## Fe6Mn5Ni in Immm
GGA-PBEsol results
remark: doubtful
lowest optical-branch frequency at the BZ center (negative for an imaginary mode): 153.3 cm⁻¹

## zinc-blende HgSe in F-43m, -1.5% uniaxial strain along [111], other dimensions held
PBEsol+D3(BJ) results
lowest optical-branch frequency at the BZ center (negative for an imaginary mode): 140.2 cm⁻¹

## Ti2Pd2Cu2InAl in P-4m2
GGA-PBEsol results
lowest optical-branch frequency at the BZ center (negative for an imaginary mode): 49.76 cm⁻¹
ab-plane electron-phonon resistivity at room temperature: 41.62 μΩ cm
phonon-limited resistivity along the c axis at room temperature: 50.90 μΩ cm
electron-phonon coupling parameter: 0.307
300 K electron mean free path: 4.589 nm

## HfHgTe2 in P3m1
GGA-PBEsol results
lowest optical-branch frequency at the BZ center (negative for an imaginary mode): 18.43 cm⁻¹

## tantalum pentoxide (Ta2O5) in Cmmm, at a pressure of 6 GPa
SevenNet-0 (machine-learned potential) results
lowest optical-branch frequency at the BZ center (negative for an imaginary mode): 20.98 cm⁻¹

## Co2GaGe2 in P-3m1
r²SCAN results
lowest optical-branch frequency at the BZ center (negative for an imaginary mode): 137.7 cm⁻¹

## Cs4OBrI in I4mm
SevenNet-0 (machine-learned potential) results
lowest optical-branch frequency at the BZ center (negative for an imaginary mode): 17.62 cm⁻¹

## Bi3S3O2 in I4/mmm, uniaxial strain ∥ [100]: +3%, transverse dimensions constant
PET-OMAD-S+D3(BJ) (machine-learned potential) results
lowest optical-branch frequency at the BZ center (negative for an imaginary mode): 11.56 cm⁻¹

## BaBiO2I in I4mm, [100], [001] shear strain component = +6.75%
GGA-PBEsol results
lowest optical-branch frequency at the BZ center (negative for an imaginary mode): 50.76 cm⁻¹
mean clamped-ion dielectric constant: 5.859
n∞ (orientational average): 2.421

## PtIn2 in Fm-3m, [110], [001] shear strain component = +4.5%
r²SCAN results
lowest optical-branch frequency at the BZ center (negative for an imaginary mode): 130.2 cm⁻¹

## YNiB2 in Amm2, +2.25% uniaxial strain along [100]
CHGNet 0.3.0 (machine-learned potential) results
lowest optical-branch frequency at the BZ center (negative for an imaginary mode): 97.91 cm⁻¹

## HfTiAu2 in P4mm, -2.25% equibiaxial strain in (001)
HSE results
lowest optical-branch frequency at the BZ center (negative for an imaginary mode): 105.0 cm⁻¹

## LiYS2 in I41/amd
r2SCAN+D3(BJ) results
lowest optical-branch frequency at the BZ center (negative for an imaginary mode): 110.1 cm⁻¹
mean clamped-ion dielectric constant: 5.522
n∞ (orientational average): 2.350
birefringence Δn (ne − no): -0.044

## Cd2TlPN4 in Pmn21
PET-OMat-S (machine-learned potential) results
lowest optical-branch frequency at the BZ center (negative for an imaginary mode): 64.23 cm⁻¹

## KYIn2I5Cl in P1
HISS results
lowest optical-branch frequency at the BZ center (negative for an imaginary mode): 27.26 cm⁻¹

## PdP2O6 in Pmna
HSE results
lowest optical-branch frequency at the BZ center (negative for an imaginary mode): 39.37 cm⁻¹